Simulation summary

crystal & symmetry & method & total magnetic moment per formula unit [μB] \\
\hline
KPd$_3$IrTe$_5$ & R3m, no. 160 & r2SCAN+rVV10 & 0.00 \\
Mg$_2$Ti$_3$Pt$_{23}$ & P2/m, no. 10 & r2SCAN & 0.00 \\